First-principles data

Formula & Space group & Functional & Result \\
\hline
InMoO4F & C2/m & PET-OMAD-S (machine-learned potential) & unit-cell volume (28 atoms) 489.3 Å³ \\
ScNbVMn3 & P63mc & r²SCAN & unit-cell volume 182.9 Å³; number of atoms in the cell 12 \\
CaTiSiO5 & C2/c & SevenNet-0 (machine-learned potential) & unit-cell volume 380.4 Å³; number of atoms in the cell 32 \\
tetragonal Rh$_2$CuGe & P4/mmm & r²SCAN+rVV10 & unit-cell volume (Z = 1) 52.02 Å³; volume per atom 13.00 Å³ \\